Within r²SCAN, Ca3Sr2F10 (R-3m, rhombohedral) is found to have a unit cell volume (hexagonal axes) of 675.9 Å³, a number of formula units Z of 3 and a volume per atom of 15.02 Å³.
Within r²SCAN+D4, C6H8Br4Hg2N2 (P-1, triclinic) is found to have a unit cell volume of 339.6 Å³, a number of atoms in the cell of 22 and a volume per atom of 15.43 Å³.
WY6O12 (R-3, rhombohedral) was studied in r²SCAN+rVV10, where its unit cell volume (hexagonal axes) equals 763.2 Å³ and its number of atoms in the cell equals 57.
Within r²SCAN, ZnNi2Ce2 (Immm, orthorhombic) is found to have a unit cell volume (10 atoms) of 186.5 Å³ and a volume per atom of 18.65 Å³.
Within r²SCAN, Sn2CuAs3 (Cc, monoclinic) is found to have a unit cell volume of 613.4 Å³, a number of atoms in the cell of 24 and a volume per atom of 25.56 Å³.
CsNdS2 (P63/mmc) was studied in r²SCAN, where its unit cell volume (8 atoms) equals 249.6 Å³ and its volume per atom equals 31.20 Å³.
Within EAM (force field), PdCo (Pm-3m, cubic) is found to have a unit cell volume of 26.15 Å³ and a number of formula units Z of 1.
ScAlN2 (P4/mmm) was studied in PBE, where its unit cell volume equals 40.73 Å³ and its number of formula units Z equals 1.
Al5Ni3Mn5 (R3m, rhombohedral) was studied in PBE, where its unit cell volume (hexagonal axes, Z = 6) equals 1015 Å³.
Within r²SCAN, Cd2Au10Ca5 (Cmce, orthorhombic) is found to have a unit cell volume (Z = 4) of 1450 Å³.
Within PBEsol, WRu3O8 (Immm) is found to have a unit cell volume of 253.7 Å³ and a number of atoms in the cell of 24.
SrCd3Au4 (P3m1) was studied in MS-PBEl, where its unit cell volume equals 184.2 Å³ and its number of formula units Z equals 1.
BeAs2O6 (P-31m) was studied in HSE06, where its unit cell volume (9 atoms) equals 78.66 Å³.
CuNiMg4 (I422, tetragonal) was studied in LDA, where its unit cell volume (12 atoms) equals 198.0 Å³.
MnSb7As24Te48 (Cm, monoclinic) was studied in r²SCAN+rVV10, where its unit cell volume (160 atoms) equals 4955 Å³.
Cd7ZnHg2S4Se6 (Cm, monoclinic) was studied in r²SCAN, where its unit cell volume equals 1079 Å³ and its number of atoms in the cell equals 40.
LiRb3O2 (C2/m, monoclinic) was studied in r²SCAN, where its unit cell volume equals 1032 Å³, its number of atoms in the cell equals 48 and its volume per atom equals 21.49 Å³.
Sn2S3Se (P-1, triclinic) was studied in HSE06+D3, where its unit cell volume equals 295.3 Å³, its number of formula units Z equals 2 and its volume per atom equals 24.61 Å³.
lutetium oxide bromide (Pnma, orthorhombic) was studied in r²SCAN+rVV10, where its unit cell volume equals 225.7 Å³ and its number of formula units Z equals 4.
TiZnIn (P63/mmc) was studied in LDA, where its unit cell volume equals 99.64 Å³, its number of atoms in the cell equals 6 and its volume per atom equals 16.61 Å³.
Within r²SCAN+rVV10, TaTlS3 (Pnma, orthorhombic) is found to have a unit cell volume (Z = 4) of 459.8 Å³.
Within r²SCAN+U, Cu7BiO12 (Im-3, cubic) is found to have a unit cell volume (Z = 2) of 386.4 Å³.
CoRuScP2 (I-4m2, tetragonal) was studied in r²SCAN, where its unit cell volume equals 135.9 Å³, its number of formula units Z equals 2 and its volume per atom equals 13.59 Å³.
Within r²SCAN+U, CuBe4O5 (Imma) is found to have a unit cell volume (80 atoms) of 596.8 Å³.
Within PET-MAD-S 1.6 (machine-learned potential), Pb3MgSe2Te2 (R3m) is found to have a unit cell volume (hexagonal axes, Z = 3) of 720.7 Å³.
La2Na2SbCl5 (I4/mmm, tetragonal) was studied in rev-vdW-DF2, where its unit cell volume (20 atoms) equals 679.7 Å³.
double perovskite TmSr2SbO6 was studied in r²SCAN, where its unit cell volume (Z = 2) equals 275.4 Å³.
CuBaTeO6 (P-31m, trigonal) was studied in r²SCAN, where its unit cell volume (18 atoms) equals 276.6 Å³.
Cr2S3 (P-31c) was studied in r²SCAN, where its unit cell volume equals 345.8 Å³ and its number of formula units Z equals 4.
Ni3KBr7 (R3, rhombohedral) was studied in r²SCAN+rVV10, where its unit cell volume (hexagonal axes, 33 atoms) equals 818.1 Å³.
Ga3B3N5As (P3m1) was studied in rev-vdW-DF2, where its unit cell volume (12 atoms) equals 160.4 Å³ and its volume per atom equals 13.37 Å³.
GaAlZnSe3Te (P1, triclinic) was studied in r²SCAN, where its unit cell volume (Z = 1) equals 181.5 Å³.